Simulation summary

TaInO3 (space group R-3) by r²SCANh => unit-cell volume (hexagonal axes, 30 atoms) 530.4 Å³
rock-salt lanthanum monosulphide by PBE+D3 => unit-cell volume 196.9 Å³, number of formula units Z 4, volume per atom 24.61 Å³
VNaH5 (space group P4/nmm) by DFT-PBE => unit-cell volume (14 atoms) 102.9 Å³, volume per atom 7.350 Å³
GaLuO3 (space group Pm-3m) by BEEF-vdW => unit-cell volume (Z = 1) 56.29 Å³, volume per atom 11.26 Å³
In2GaAlN4 (space group Fmm2) by vdW-DF => unit-cell volume 900.1 Å³, number of formula units Z 8
Ba2CuAgGe6 (space group Amm2) by rev-vdW-DF2 => unit-cell volume 464.9 Å³, number of formula units Z 2, volume per atom 23.25 Å³
Al2AsSb (space group P4/mmm) by DFT-r2SCAN => unit-cell volume 84.16 Å³, number of formula units Z 1, volume per atom 21.04 Å³
Ga4PAs2Bi (space group P-4m2) by GFN1-xTB (tight binding) => unit-cell volume 212.6 Å³, number of atoms in the cell 8, volume per atom 26.57 Å³